First-principles data

* NbKPSe5 in C2/m: r2SCAN+rVV10 cell volume V (Z = 4) 888.0 Å³
* Sn2PbSi5 (tin lead silicide) in Cm: DFT (LDA) cell volume V (16 atoms) 390.7 Å³
* rock salt CdS: CHGNet 0.3.0 (machine-learned potential) cell volume V (8 atoms) 166.7 Å³, volume per atom 20.84 Å³
* Cu2In2SnSb in P-4m2: DFT (PBEsol) cell volume V (6 atoms) 128.5 Å³, volume per atom 21.42 Å³
* RaBa4SrIn4NOF25 in Pm: DFT (r2SCAN) cell volume V (37 atoms) 537.2 Å³
* Al3PAs2 in I-4m2: r2SCAN+rVV10 cell volume V (12 atoms) 263.0 Å³
* ordered Ba0.2Sr0.8O in I4/m: DFT (r2SCAN) cell volume V 360.2 Å³, number of atoms in the cell 20, volume per atom 18.01 Å³
* intermetallic PdAg4Zn5 in P4/mmm: r2SCAN+SOC cell volume V (10 atoms) 151.7 Å³, volume per atom 15.17 Å³
* rhombohedral TiCdO3: PET-OMat-S (machine-learned potential) cell volume V (hexagonal axes) 368.5 Å³, number of atoms in the cell 30
* claudetite II (As2O3): DFT (r2SCAN) cell volume V (20 atoms) 326.0 Å³
* K4H3F in I4/mmm: SevenNet-0 (machine-learned potential) cell volume V 344.7 Å³, number of atoms in the cell 16, volume per atom 21.54 Å³
* AlGa3PN3 in Pm: SG4 cell volume V 103.7 Å³, number of formula units Z 1, volume per atom 12.97 Å³